Formula  Space group  Functional  Remark  RPA energy release (−ΔE) for the O2 uptake reaction [eV per molecule]
Ag3NbTe4  P-43m  the RPA on a reaction (on r²SCAN's orbitals, with some energies from r²SCAN+rVV10)  with the correction of another form of a product  7.20